Simulation summary

Calculations on Mg30NiCrO32 in P4/mmm with r2SCAN+U shifted to the HSE06 gap yield a calculated absorption onset energy minus bandgap of 3.62 eV, an absorption threshold for vertical transitions at α = 10 μm⁻¹ of 6.99 eV, an α at 589 nm (direct transitions only) of 0.00 per μm and a η_max of an ideal 0.5 μm thick solar cell (direct transitions only) of 0.2 %.

Calculations on BaB₂Se₄ in Cccm with r2SCAN+rVV10 shifted to the HSE06 gap yield a calculated absorption onset energy minus bandgap of 1.11 eV, an absorption threshold for vertical transitions at α = 10 μm⁻¹ of 3.94 eV, an α at 589 nm (direct transitions only) of 0.00 per μm and a η_max of an ideal 0.5 μm thick solar cell (direct transitions only) of 0.8 %.

With r2SCAN+U shifted to the HSE06 gap, we obtain for Tl₂MoCl₂F₄ in C2/m a calculated absorption onset energy minus bandgap of 1.65 eV, an absorption threshold for vertical transitions at α = 10 μm⁻¹ of 4.94 eV, an α at 589 nm (direct transitions only) of 0.00 per μm and a η_max of an ideal 0.5 μm thick solar cell (direct transitions only) of 2.1 %.

Calculations on AgAlGeSe₄ in I4̄ with r2SCAN+rVV10 shifted to the HSE06 gap yield a calculated absorption onset energy minus bandgap of 0.12 eV, an absorption threshold for vertical transitions at α = 10 μm⁻¹ of 2.77 eV, an α at 589 nm (direct transitions only) of 0.00 per μm and a η_max of an ideal 0.5 μm thick solar cell (direct transitions only) of 9.9 %.

With r2SCAN+rVV10 shifted to the HSE06 gap, we obtain for barium arsenide in P3̄m1 a calculated absorption onset energy minus bandgap of 0.34 eV, an absorption threshold for vertical transitions at α = 10 μm⁻¹ of 1.78 eV, an α at 589 nm (direct transitions only) of 14 per μm and a η_max of an ideal 0.5 μm thick solar cell (direct transitions only) of 18.5 %.

Calculations on KTiI3 in P1 with r2SCAN+U+rVV10 shifted to the HSE06 gap yield a calculated absorption onset energy minus bandgap of 0.44 eV, an absorption threshold for vertical transitions at α = 10 μm⁻¹ of 4.24 eV, an α at 589 nm (direct transitions only) of 0.00 per μm and a η_max of an ideal 0.5 μm thick solar cell (direct transitions only) of 7.2 %.

With r2SCAN shifted to the HSE06 gap, we obtain for Sr₂CuTaO₆ in C2/m a calculated absorption onset energy minus bandgap of 0.22 eV, an absorption threshold for vertical transitions at α = 10 μm⁻¹ of 2.21 eV, an α at 589 nm (direct transitions only) of 4.9 per μm and a η_max of an ideal 0.5 μm thick solar cell (direct transitions only) of 22.6 %.

Calculations on Cs₆Mn₃Cl₁₄ in P3 with r2SCAN+U+rVV10 shifted to the HSE06 gap yield a calculated absorption onset energy minus bandgap of 0.00 eV, an absorption threshold for vertical transitions at α = 10 μm⁻¹ of 2.80 eV, an α at 589 nm (direct transitions only) of 0.11 per μm and a η_max of an ideal 0.5 μm thick solar cell (direct transitions only) of 15.4 %.

Calculations on Sr₂Zn₂O₂TeSe in P3m1 with r2SCAN shifted to the HSE06 gap yield a calculated absorption onset energy minus bandgap of 1.29 eV, an absorption threshold for vertical transitions at α = 10 μm⁻¹ of 3.62 eV, an α at 589 nm (direct transitions only) of 0.16 per μm and a η_max of an ideal 0.5 μm thick solar cell (direct transitions only) of 4.4 %.

Calculations on Cs₂MnVSe₄ in Fddd with r2SCAN+rVV10 shifted to the HSE06 gap yield a calculated absorption onset energy minus bandgap of 0.30 eV, an absorption threshold for vertical transitions at α = 10 μm⁻¹ of 2.18 eV, an α at 589 nm (direct transitions only) of 0.00 per μm and a η_max of an ideal 0.5 μm thick solar cell (direct transitions only) of 13.4 %.

Calculations on PbSnS₃ in Pnma with r2SCAN+rVV10 shifted to the HSE06 gap yield a calculated absorption onset energy minus bandgap of 0.22 eV, an absorption threshold for vertical transitions at α = 10 μm⁻¹ of 2.83 eV, an α at 589 nm (direct transitions only) of 0.99 per μm and a η_max of an ideal 0.5 μm thick solar cell (direct transitions only) of 20.8 %.

With r2SCAN shifted to the HSE06 gap, we obtain for YCmS3 in Cmcm a calculated absorption onset energy minus bandgap of 0.99 eV, an absorption threshold for vertical transitions at α = 10 μm⁻¹ of 3.18 eV, an α at 589 nm (direct transitions only) of 0.020 per μm and a η_max of an ideal 0.5 μm thick solar cell (direct transitions only) of 7.6 %.